DFT results

Compound & Symmetry & Functional & Remark & Result \\
\hline
TiFeGe & P63/mmc & PBEsol & - & unit-cell volume (Z = 2) 77.81 Å³ \\
titanium(IV) fluoride & I4/mmm, no. 139 & vdW-DF-cx & - & unit-cell volume (10 atoms) 125.0 Å³ \\
Cl$_4$NbO$_2$W & Cm, no. 8 & r²SCAN+rVV10 & - & unit-cell volume 311.2 Å³; number of atoms in the cell 16; volume per atom 19.45 Å³ \\
SnY$_4$Zn$_3$ & R$\bar{3}$m, no. 166 & PBEsol & - & unit-cell volume (hexagonal axes, 24 atoms) 547.3 Å³; volume per atom 22.80 Å³ \\
Hf$_3$N$_4$Sc$_2$ & P$\bar{3}$m1, no. 164 & r²SCAN & - & unit-cell volume 114.9 Å³; number of atoms in the cell 9 \\
BaCa$_2$Ge$_2$Sr & Pmn2$_1$, no. 31 & SevenNet-l3i5+D3(BJ) (machine-learned potential) & - & unit-cell volume 372.6 Å³; number of formula units Z 2 \\
AlCa$_2$CoO$_5$ & C2, no. 5 & r²SCAN & - & unit-cell volume 414.7 Å³; number of atoms in the cell 36; volume per atom 11.52 Å³ \\
Ag$_5$Ba$_{12}$K & Immm, no. 71 & r²SCAN & - & unit-cell volume (Z = 2) 1771 Å³; volume per atom 49.19 Å³ \\
B$_2$HfN$_2$SnZr$_3$ & P6$_3$mc, no. 186 & PBEsol & - & unit-cell volume 239.4 Å³; number of formula units Z 2; volume per atom 13.30 Å³ \\
Cr$_4$Ga & I4/m, no. 87 & vdW-DF3-opt1 & - & unit-cell volume 116.7 Å³; number of atoms in the cell 10 \\
GeSi & Amm2, no. 38 & HSE06 & - & unit-cell volume 342.6 Å³; number of formula units Z 8 \\
Po$_3$Zr & P2$_1$/m, no. 11 & r²SCAN+rVV10 & - & unit-cell volume (8 atoms) 258.1 Å³ \\
PtPdAgZn & Pmmm & PET-OMAD-S (machine-learned potential) & - & unit-cell volume 59.01 Å³; number of atoms in the cell 4; volume per atom 14.75 Å³ \\
Cs$_7$I$_3$O$_2$ & Cmmm, no. 65 & r²SCAN+rVV10 & - & unit-cell volume (Z = 2) 968.9 Å³ \\
CsLu$_7$S$_{11}$ & Cmce, no. 64 & r²SCAN & - & unit-cell volume 3859 Å³; number of formula units Z 8; volume per atom 25.39 Å³ \\
CuGaMg$_4$ & I422, no. 97 & HSE06 & - & unit-cell volume (Z = 2) 232.6 Å³ \\
HfRuTe & F-43m & LDA & - & unit-cell volume (Z = 4) 234.9 Å³ \\
InGaNAs & R3m & MACE-MPA-0 (machine-learned potential) & - & unit-cell volume (hexagonal axes, Z = 3) 233.9 Å³ \\
HN$_2$Sr$_2$ & C2/c, no. 15 & PBEsol & - & unit-cell volume 349.0 Å³; number of formula units Z 4; volume per atom 17.45 Å³ \\
molybdenum(VI) tetrachloride oxide & I4, no. 79 & SevenNet-0+D3(BJ) (machine-learned potential) & doubtful & unit-cell volume (Z = 2) 267.0 Å³; volume per atom 22.25 Å³ \\
C15 PuNi2 & Fd-3m & LDA & - & unit-cell volume 328.7 Å³; number of formula units Z 8 \\
AsCd & Pbca, no. 61 & r²SCAN & - & unit-cell volume 383.2 Å³; number of formula units Z 8; volume per atom 23.95 Å³ \\
Ga$_8$MnZr$_2$ & P4/mmm, no. 123 & r²SCAN & - & unit-cell volume 184.4 Å³; number of formula units Z 1 \\
K2Cd3Te4 & P-3m1 & r²SCAN+rVV10 & - & unit-cell volume (Z = 2) 626.2 Å³ \\
As$_2$O$_8$PuRb$_3$ & C2/m, no. 12 & r²SCAN & - & unit-cell volume (28 atoms) 506.2 Å³ \\
GeSSe & Pmm2, no. 25 & optB88-vdW & doubtful: it relaxed to a cell whose proportions differ from the given one's by over 8% & unit-cell volume 75.99 Å³; number of formula units Z 1 \\
ErSnZn & P6$_3$/mmc, no. 194 & MACE-MPA-0 (machine-learned potential) & - & unit-cell volume 134.2 Å³; number of formula units Z 2; volume per atom 22.37 Å³ \\
TlFeO2 & R-3c & r²SCAN & - & unit-cell volume (hexagonal axes) 766.1 Å³; number of atoms in the cell 48 \\
Ti4N5 & I4/m & PBEsol & - & unit-cell volume (18 atoms) 179.4 Å³ \\
Mo & Im-3m & vdW-DF2 & - & unit-cell volume (2 atoms) 33.59 Å³; volume per atom 16.80 Å³ \\
B$_8$Cd$_{12}$Ge$_{17}$O$_{58}$ & P$\bar{4}$, no. 81 & HSE06+D3 & - & unit-cell volume 1035 Å³; number of formula units Z 1; volume per atom 10.89 Å³ \\
CuNi$_2$Sr$_2$ & Immm, no. 71 & r²SCAN & - & unit-cell volume 210.0 Å³; number of atoms in the cell 10 \\